DFT results

PET-OMAD-S (machine-learned potential) run on TlRu2Sc3 [P4/mmm] finished: cell volume V (6 atoms) = 107.9 Å³, volume per atom = 17.98 Å³
DFT (LDA) run on ZnAg2Mg [P4/mmm] finished: conventional cell volume = 62.46 Å³, number of formula units Z = 1
r²SCAN0 run on pyrochlore Ta2Sn2O7 finished: conventional cell volume (Z = 8) = 1184 Å³
DFT-r2SCAN run on CuP2 [Pna21] finished: volume of the unit cell = 212.9 Å³, number of atoms in the cell = 12, volume per atom = 17.74 Å³
rigid-ion Morse (force field) run on ilmenite-type SnZnO3 [R-3] finished: unit cell volume (hexagonal axes, Z = 6) = 336.6 Å³, volume per atom = 11.22 Å³
r²SCAN+rVV10 run on Bi2MgBa [I4/mmm] finished: unit cell volume (Z = 4) = 543.5 Å³
DFT-r2SCAN run on TiBaP2 [Cmme] finished: unit cell volume = 827.2 Å³, number of atoms in the cell = 32, volume per atom = 25.85 Å³
DFT-r2SCAN run on ordered BaZr0.5Ti0.5O3 [Fm-3m] finished: unit cell volume (40 atoms) = 549.6 Å³
HSEsol run on MoAl5 [R32] finished: unit cell volume (hexagonal axes) = 269.3 Å³, number of atoms in the cell = 18, volume per atom = 14.96 Å³
r²SCAN+rVV10 run on Ag2GaSnSe4 [I-4] finished: unit-cell volume = 431.8 Å³, number of formula units Z = 2, volume per atom = 26.99 Å³
DFT-PBEsol run on Co4Ir3 [R-3m] finished: unit-cell volume (hexagonal axes, 21 atoms) = 258.0 Å³
DFT-r2SCAN run on NbSnAlO6 [P42nm] finished: conventional cell volume = 195.5 Å³, number of formula units Z = 2
DFT-PBEsol run on RuNb5 [C2/m] finished: volume of the conventional unit cell (Z = 2) = 200.3 Å³
r²SCAN+rVV10 run on KRb2SbSe4 [I-42m] finished: unit cell volume = 536.5 Å³, number of atoms in the cell = 16
DFT-HSE06 run on La2Rh4NiPtB2 [I4/mmm] finished: unit cell volume (20 atoms) = 303.3 Å³
DFT (LDA) run on Na2SeS [P63mc] finished: unit cell volume = 176.3 Å³, number of formula units Z = 2
BLYP run on Co [Im-3m] finished: volume of the conventional unit cell = 23.18 Å³, number of atoms in the cell = 2
DFT-r2SCAN run on Ag4Au5Al [P4/mmm] finished: unit-cell volume = 171.2 Å³, number of formula units Z = 1
r²SCAN+U run on V7O8 [P-1] finished: volume of the conventional unit cell = 154.5 Å³, number of formula units Z = 1, volume per atom = 10.30 Å³
DFT-PBEsol run on AlBN2 [P3m1] finished: unit cell volume (4 atoms) = 32.87 Å³
r²SCAN+rVV10 run on β-ZrNI finished: unit cell volume (hexagonal axes, Z = 6) = 378.9 Å³
optB88-vdW run on TaAs [Fm-3m] finished: unit cell volume = 147.8 Å³, number of atoms in the cell = 8
r²SCAN+rVV10 run on AlSc3N4 [Cmmm] finished: unit cell volume = 170.7 Å³, number of formula units Z = 2
r²SCAN+rVV10 run on vacancy-ordered double perovskite SnCs2Cl6 finished: unit cell volume = 1088 Å³, number of atoms in the cell = 36